First-principles data

Within r2SCAN+rVV10, HfMo2O5 [C2/c] is found to have a density of 8.31 g cm⁻³, a formation energy ΔEcp relative to the most competing phases of 55 meV per atom, a cohesion energy of 6.72 eV atom⁻¹ and a N(EF) of 0.05 per eV per atom. Within r2SCAN, Au3Fe6IrRh2 [#12] is found to have a density of 12.98 g cm⁻³, an average nearest-neighbor distance ⟨dNN⟩ of 2.636 angstrom, an a-axis lattice constant of 9.193 angstrom, a lattice parameter b of 5.533 angstrom, a c-axis lattice parameter of 6.666 angstrom and a lattice parameter β (conventional cell) of 92.96 °. Within r2SCAN, Ca7Cu8MgN8 [#119] is found to have a density of 4.34 g cm⁻³, a formation energy ΔEcp relative to the most competing phases of 25 meV per atom and a cohesion energy of 4.19 eV atom⁻¹. Within HSEsol, Cs17CuPr18S36 [#156] is found to have a density of 4.52 g cm⁻³ and a formation energy ΔEcp relative to the most competing phases of 8 meV per atom. Within r2SCAN+rVV10, Al2BiP2S8SbTe [#1] is found to have a density of 3.21 g cm⁻³, a formation energy ΔEcp relative to the most competing phases of 165 meV per atom and a cohesion energy of 3.59 eV atom⁻¹. Within r2SCAN, CMg6SiTe2 [#225] is found to have a density of 3.458 g cm⁻³, an average nearest-neighbor distance ⟨dNN⟩ of 2.454 angstrom, an a-axis lattice constant of 9.463 angstrom, a mean bond length at the C site for 6-fold coordination of 2.185 angstrom and a mean bond length at the Si site for 6-fold coordination of 2.546 angstrom. Pb4S3SeTe4 [#156] was studied in rVV10, where its density equals 6.845 g cm⁻³, its average nearest-neighbor distance ⟨dNN⟩ equals 2.938 angstrom, its a-axis lattice constant equals 3.961 angstrom, its c-axis lattice parameter equals 27.03 angstrom and its ⟨d⟩ from the Pb site to its 6 NNs equals 3.145 angstrom. PbC2NH8I2Br [P1] was studied in optB86b-vdW, where its density equals 3.84 g cm⁻³ and its formation energy ΔEcp relative to the most competing phases equals 53 meV per atom. Within r2SCAN, Ge2YZn4 [#36] is found to have a density of 6.37 g cm⁻³, a formation energy ΔEcp relative to the most competing phases of 138 meV per atom, a cohesion energy of 2.76 eV atom⁻¹ and a N(EF) of 0.27 per eV per atom. CoRh4Ru [#47] was studied in r2SCAN, where its density equals 11.9 g cm⁻³. Within r2SCAN+rVV10, Ga/Si-doped In2O3 glass (9 cation % Ga and 9 cation % Si) (remark: a learned potential made the glass) is found to have a density of 6.374 g cm⁻³, a Young's modulus of 104.265 GPa, a ⟨CN_cation⟩ of 5.379, an avg. bond length of 2.101 angstrom and an E_form of -1.924 eV atom⁻¹. Within rVV10, C4H12AgN2O6 [C2/c] is found to have a density of 2.254 g cm⁻³, an average nearest-neighbor distance ⟨dNN⟩ of 1.145 angstrom, an a-axis lattice constant of 14.48 angstrom, a lattice parameter b of 5.581 angstrom, a c-axis lattice parameter of 11.66 angstrom and a lattice parameter β (conventional cell) of 114.0 °. Within r2SCAN, CdIn2N4Si [#31] is found to have a density of 6.49 g cm⁻³, a formation energy ΔEcp relative to the most competing phases of 16 meV per atom and a cohesion energy of 4.11 eV atom⁻¹. CdHgMg2S4 [#121] was studied in r2SCAN, where its density equals 4.22 g cm⁻³, its formation energy ΔEcp relative to the most competing phases equals 27 meV per atom and its cohesion energy equals 3.17 eV atom⁻¹. gallium-arsenic-sulfur glass (11 at.% Ga, 9 at.% As and 80 at.% S) was studied in a learned potential, where its density equals 2.507 g cm⁻³, its atomic number density equals 37.679 atoms/nm³ and its MCN equals 2.348. Ag2PPd6 [#225] was studied in r2SCAN, where its density equals 10.23 g cm⁻³, its formation energy ΔEcp relative to the most competing phases equals 7 meV per atom, its cohesion energy equals 4.02 eV atom⁻¹ and its N(EF) equals 0.35 per eV per atom.